| formula | symmetry | theory | result |
|---|---|---|---|
| hexagonal PtSn | - | DFT (r2SCAN) | conventional cell volume (4 atoms) 81.12 Å³ |
| hexagonal CuGeIn2O6 | #187 | MACE-MPA-0 (machine-learned potential) | conventional cell volume 121.1 Å³; number of formula units Z 1; volume per atom 12.11 Å³ |